Simulation summary

Rh2Ni3, (001) thin film, slab thickness ca. 13 Å, Miller indices {110} in the underlying cubic lattice, Co substitution at the outermost Ni positions
functional: PBEsol+DMFT
γ: 66.90 mJ/(mol K²)

Ti2AgZn (space group P4mm)
functional: DFT-r2SCAN
energy above the hull (EAH): 53 meV atom⁻¹
cohesion energy: 3.53 eV/atom
N(E_F): 0.52 per eV per atom
unrenormalized Sommerfeld coefficient γ_0: 4.92 mJ/(mol K²)
ρ_calc: 6.86 g/cm3

Pt5NiSnSi2 (space group I-4m2), at the lattice parameters of Pt5NiGeSi2
functional: PBEsol+DMFT
γ: 6.768 mJ/(mol K²)

TbNiGa2 (space group Cmcm)
functional: DFT-r2SCAN
C_v(50 K): 32.4 J/(mol K)
C_v(100 K): 68.8 J/(mol K)
C_v(200 K): 90.0 J/(mol K)
C_v(298 K): 95.2 J/(mol K)
C_v(600 K): 98.4 J/(mol K)
C_v(1000 K): 99.2 J/(mol K)

Sr2ScGeS5 (space group Cmc2_1)
functional: DFT-r2SCAN
energy above the hull (EAH): 74 meV atom⁻¹
cohesion energy: 4.70 eV/atom
N(E_F): 0.06 per eV per atom
unrenormalized Sommerfeld coefficient γ_0: 1.26 mJ/(mol K²)
ρ_calc: 3.57 g/cm3

FeCo5Al4 (space group P4/mmm)
functional: DFT-r2SCAN
energy above the hull (EAH): 16 meV atom⁻¹
cohesion energy: 4.73 eV/atom
N(E_F): 0.22 per eV per atom
unrenormalized Sommerfeld coefficient γ_0: 5.2 mJ/(mol K²)
ρ_calc: 6.69 g/cm3

Ca2NpN3 (space group C2/m)
functional: DFT-r2SCAN
energy above the hull (EAH): 0.0 meV atom⁻¹
cohesion energy: 5.28 eV/atom
N(E_F): 0.11 per eV per atom
unrenormalized Sommerfeld coefficient γ_0: 1.62 mJ/(mol K²)
ρ_calc: 6.71 g/cm3
E_form (SOC): -1.492 eV/atom

Sr2NH (space group R-3m)
functional: DFT-r2SCAN
S_vib(50 K): 9.6 J/(mol K)
S_vib(100 K): 32.0 J/(mol K)
S_vib(200 K): 70.8 J/(mol K)
S_vib(298 K): 100.8 J/(mol K)
S_vib(600 K): 162.4 J/(mol K)
S_vib(1000 K): 211.6 J/(mol K)

BaNi2Al9 (space group P6/mmm)
functional: DFT-r2SCAN
C_v(50 K): 49 J/(mol K)
C_v(100 K): 144 J/(mol K)
C_v(200 K): 238 J/(mol K)
C_v(298 K): 268 J/(mol K)
C_v(600 K): 290 J/(mol K)
C_v(1000 K): 296 J/(mol K)

VMnRuZn (space group F-43m)
functional: DFT-r2SCAN
energy above the hull (EAH): 65 meV atom⁻¹
cohesion energy: 4.14 eV/atom
N(E_F): 0.72 per eV per atom
unrenormalized Sommerfeld coefficient γ_0: 6.80 mJ/(mol K²)
ρ_calc: 8.47 g/cm3

BaCaZnP2 (space group Cmc21)
functional: r²SCAN+rVV10
S_vib(50 K): 18.0 J/(mol K)
S_vib(100 K): 56.0 J/(mol K)
S_vib(200 K): 120.5 J/(mol K)
S_vib(298 K): 165.0 J/(mol K)
S_vib(600 K): 249.0 J/(mol K)
S_vib(1000 K): 312.0 J/(mol K)

MnCo (space group Pmma)
functional: PBEsol+DMFT
γ: 7.394 mJ/(mol K²)

TiMnPtAl (space group F-43m)
functional: DFT-r2SCAN
C_v(50 K): 13.2 J/(mol K)
C_v(100 K): 43.6 J/(mol K)
C_v(200 K): 77.6 J/(mol K)
C_v(298 K): 88.4 J/(mol K)
C_v(600 K): 96.8 J/(mol K)
C_v(1000 K): 98.8 J/(mol K)

TiVMoCo (space group P4mm)
functional: DFT-r2SCAN
energy above the hull (EAH): 115 meV atom⁻¹
cohesion energy: 5.08 eV/atom
N(E_F): 0.72 per eV per atom
unrenormalized Sommerfeld coefficient γ_0: 6.76 mJ/(mol K²)
ρ_calc: 7.58 g/cm3

Hf3FeCo2 (space group P-3m1), shear strain of +6.75% between the [11-20] and [1-100] directions
functional: PBEsol+DMFT
γ: 23.622 mJ/(mol K²)

CeB2C (space group R-3m)
functional: DFT-r2SCAN
S_vib(50 K): 3.6 J/(mol K)
S_vib(100 K): 14.8 J/(mol K)
S_vib(200 K): 39.6 J/(mol K)
S_vib(298 K): 62.8 J/(mol K)
S_vib(600 K): 116.4 J/(mol K)
S_vib(1000 K): 163.2 J/(mol K)

LiTa2Te4 (space group C2/m)
functional: r²SCAN+rVV10
energy above the hull (EAH): 3 meV atom⁻¹
cohesion energy: 4.63 eV/atom
N(E_F): 0.32 per eV per atom
unrenormalized Sommerfeld coefficient γ_0: 5.32 mJ/(mol K²)
ρ_calc: 8.46 g/cm3
E_form (SOC): -0.579 eV/atom

Mg2InRu3Co6C3 (space group C2/m)
functional: PBEsol+DMFT
γ: 67.96 mJ/(mol K²)

Mg2SnGeP4 (space group I-4)
functional: DFT-r2SCAN
S_vib(50 K): 19.2 J/(mol K)
S_vib(100 K): 61.6 J/(mol K)
S_vib(200 K): 145.6 J/(mol K)
S_vib(298 K): 211.2 J/(mol K)
S_vib(600 K): 341.6 J/(mol K)
S_vib(1000 K): 440.8 J/(mol K)

TiMoAl6 (space group P4/mmm)
functional: DFT-r2SCAN
energy above the hull (EAH): 0.0 meV atom⁻¹
cohesion energy: 4.38 eV/atom
N(E_F): 0.22 per eV per atom
unrenormalized Sommerfeld coefficient γ_0: 4.16 mJ/(mol K²)
ρ_calc: 4.19 g/cm3

LiHfRh4Zn2 (space group P4/mmm)
functional: PBEsol+DMFT
γ: 9.984 mJ/(mol K²)

Tl2PbCu(NO2)6 (space group Fmmm)
functional: DFT-r2SCAN
C_v(50 K): 156 J/(mol K)
C_v(100 K): 268 J/(mol K)
C_v(200 K): 354 J/(mol K)
C_v(298 K): 396 J/(mol K)
C_v(600 K): 473 J/(mol K)
C_v(1000 K): 515 J/(mol K)

Bi2Hg3S2Cl8 (space group C2/m)
functional: r²SCAN+rVV10
C_v(50 K): 164 J/(mol K)
C_v(100 K): 264 J/(mol K)
C_v(200 K): 334 J/(mol K)
C_v(298 K): 356 J/(mol K)
C_v(600 K): 369 J/(mol K)
C_v(1000 K): 372 J/(mol K)

Hf2Mn3Ga (space group R-3m)
functional: PBEsol+DMFT
γ: 23.664 mJ/(mol K²)

Pt2Mo-type VNi2 (space group Immm), +4.5% shear strain between [010] and [100]
functional: PBEsol+DMFT
γ: 8.529 mJ/(mol K²)

CaNi2Cu (space group R3m)
functional: DFT-r2SCAN
energy above the hull (EAH): 60 meV atom⁻¹
cohesion energy: 3.88 eV/atom
N(E_F): 0.51 per eV per atom
unrenormalized Sommerfeld coefficient γ_0: 4.80 mJ/(mol K²)
ρ_calc: 5.43 g/cm3

BaPd2Sn2 (space group P-1)
functional: PBEsol+DMFT
γ: 5.980 mJ/(mol K²)

ScTiNiIr (space group F-43m)
functional: DFT-r2SCAN
energy above the hull (EAH): 51 meV atom⁻¹
cohesion energy: 5.84 eV/atom
N(E_F): 0.60 per eV per atom
unrenormalized Sommerfeld coefficient γ_0: 5.68 mJ/(mol K²)
ρ_calc: 9.39 g/cm3
E_form (SOC): -0.716 eV/atom

Sc2PBrCl (space group P3m1)
functional: r²SCAN+rVV10
energy above the hull (EAH): 2 meV atom⁻¹
cohesion energy: 4.97 eV/atom
N(E_F): 0.28 per eV per atom
unrenormalized Sommerfeld coefficient γ_0: 3.30 mJ/(mol K²)
ρ_calc: 3.53 g/cm3

Co2MoSi (space group P4/mmm)
functional: DFT-r2SCAN
energy above the hull (EAH): 108 meV atom⁻¹
cohesion energy: 5.15 eV/atom
N(E_F): 0.54 per eV per atom
unrenormalized Sommerfeld coefficient γ_0: 5.08 mJ/(mol K²)
ρ_calc: 8.72 g/cm3

Cu4Ag3 (space group C2/m)
functional: DFT-r2SCAN
energy above the hull (EAH): 80 meV atom⁻¹
cohesion energy: 3.38 eV/atom
N(E_F): 0.27 per eV per atom
unrenormalized Sommerfeld coefficient γ_0: 4.48 mJ/(mol K²)
ρ_calc: 9.80 g/cm3

LaYCu2O2S2 (space group P4mm)
functional: DFT-r2SCAN
C_v(50 K): 55.2 J/(mol K)
C_v(100 K): 107.2 J/(mol K)
C_v(200 K): 157.6 J/(mol K)
C_v(298 K): 176.8 J/(mol K)
C_v(600 K): 193.6 J/(mol K)
C_v(1000 K): 197.6 J/(mol K)